| formula | symmetry | system | method | surface IP [eV] | experiment |
|---|---|---|---|---|---|
| wurtzite cadmium selenide(10-10) slab | P6₃mc | 14.9 Å thick film | r2SCAN+D4 | 5.96 | CdSe (wurtzite, P63mc): surface ionisation energy = 6.5 eV |
| C5H9CdClN2S3 | P-1 | (001) surface, ending in H (out of CH2) over H (out of CH), C (out of CH), CH (out of CH2) and 2 H, from the bulk band edges | r2SCAN+rVV10 | 5.12 | - |
| Ag2CdP2S6 | C2/c | sheet, 1 layer | r2SCAN+D4 | 6.29 | - |
| C14H16N2O8Zn | P-1 | (010) surface, ending in half a plane of H over 2 H and O, from the bulk band edges | r2SCAN+rVV10 | 5.49 | - |
| Mg2SnO4 | P4122 | (100) surface, ending in half a plane of O over half a plane of Mg, half a plane of O and MgSn, from the bulk band edges | HSE06 | 7.51 | - |
| tetragonal Ba₂TiVO₆(110) slab | I4/mmm | outermost layer Ba₂O₂, subsurface TiVO₄, from the bulk band edges | r2SCAN+U | 2.16 | - |
| pyrite-type SnO2 | Pa-3 | (100) surface, ending in O over Sn, from the bulk band edges | HSE06 | 9.11 | SnO2 (P42/mnm): surface ionisation energy = 7.9 eV (valence band maximum relative to vacuum) |
| trigonal Ba₃Zr₂TiO₉(10-10) slab | P-3m1 | outermost layer half a plane of O, subsurface BaTiO, from the bulk band edges | HSE06 | 6.79 | - |
| Ga3N2O2F11 | P-1 | (001) surface | r2SCAN+rVV10 | 8.01 | - |
| tetragonal Sr₂Ti₂As₂OF₂(100) slab | I4/mmm | 8.0 Å thick film | LDA | 2.71 | - |
| monoclinic SrV₃O₈(001) slab | C2/m | outermost layer half a plane of Sr, subsurface O, from the bulk band edges | HSE06 | 5.59 | - |
| hexagonal NbMoTcS₆(0001) slab | P6₃/m | - | r2SCAN+rVV10 | 5.96 | - |
| LaAuO3 | Pbcm | (010) surface, ending in LaO2 over Au, from the bulk band edges | r2SCAN | 5.32 | - |
| trigonal CsHgBr₃(10-10) slab | P3₁21 | - | r2SCAN+rVV10 | 6.67 | - |
| orthorhombic SrCaTi₂O₆(100) slab | Pmc2₁ | outermost layer O, subsurface Ti, from the bulk band edges | HSE06 | 7.44 | - |
| orthorhombic Sr₄CoHfO₈(010) slab | Cmmm | outermost layer O, subsurface O and 2 Sr, from the bulk band edges | r2SCAN+U | 4.19 | - |
| AlF3 | Cmcm | (110) surface, ending in half a plane of Al2F2 over 4 F, from the bulk band edges | HSE06 | 12.91 | - |
| monoclinic Mg₂NbN₃(20-1) slab | C2/c | - | r2SCAN | 5.03 | - |
| hexagonal barium nickelate (BaNiO₃) | P6₃cm | (11-20) slab, spin-restricted | r2SCAN | 3.89 | - |
| Ca2FeSbO6 | P21/c | (001) surface, ending in Ca2O2 over 2 O, from the bulk band edges | r2SCAN+U | 4.42 | - |
| orthorhombic BaP₄Te₂(100) slab | Pnma | outermost layer Te, subsurface Ba, from the bulk band edges | r2SCAN+rVV10 | 4.80 | - |
| Zn2AlO2N | Cmc21 | (100) surface | r2SCAN | 5.78 | - |
| triclinic Te₂O₃F₂(01-1) slab | P-1 | outermost layer O, subsurface TeF, from the bulk band edges | HSE06 | 7.57 | - |
| MgS2O6F2 | P-3 | (0001) surface | r2SCAN+rVV10 | 8.66 | - |
| Cu2CdSnSeS3 | Cm | (20-1) surface, ending in CdSnS2 over Cu2SeS, from the bulk band edges | r2SCAN | 5.15 | - |
| alpha-molybdenum trioxide(010) slab | Pnma | - | r2SCAN+rVV10 | 8.87 | MoO3 (Pnma): surface ionisation energy = 9.5 eV |
| (NH4)2NaInF6 | Fm-3m | (110) surface, ending in 2 F over 2 H, from the bulk band edges | HSE06 | 9.96 | - |
| monoclinic bismuth indate (BiInO₃) | C2/c | (11-1) slab, outermost layer O, subsurface BiO₂, from the bulk band edges | HSE06 | 7.53 | - |
| InGeS3 | C2/m | (100) surface, ending in S over S and InGe, from the bulk band edges | HSE06 | 6.06 | - |
| orthorhombic Hg₃Zn₂SeTe₄(010) slab | Imm2 | 4.4 Å thick film | r2SCAN | 5.18 | - |
| tetragonal MgZn₂Te₃(100) slab | I-4m2 | 10.9 Å thick film | LDA | 5.55 | - |
| monoclinic SbS₂(31-1) slab | C2/m | outermost layer S, subsurface Sb, from the bulk band edges | HSE06 | 5.55 | - |